Calculated properties

Ba2CrNbS6 (space group C2/m, monoclinic) / r2SCAN meta-GGA / total spin moment 0.00 μB/formula unit
MnFe3Ni (space group R3m, rhombohedral) / r2SCAN meta-GGA (remark: another spin order may be lower) / total spin moment 11.34 μB/formula unit